Calculated properties

We ran r2SCAN on In2Pt4Sr3 in #12 and found that its plasma frequency is 3.86 eV, its rms Fermi velocity is 5.52 ×10⁵ m/s, its resistivity times mean free path is 20.0 ×10⁻¹⁶ Ω m², its lowest plasma frequency is 2.24 eV, its highest plasma frequency is 5.15 eV and its resistivity times mean free path along best axis is 12.2 ×10⁻¹⁶ Ω m².

We ran r2SCAN on SnAgTi in #194 and found that its mean Bader basin volume (Ti) is 13.3 Å³, its mean Bader basin volume (Ag) is 20.2 Å³ and its mean Bader basin volume (Sn) is 23.6 Å³.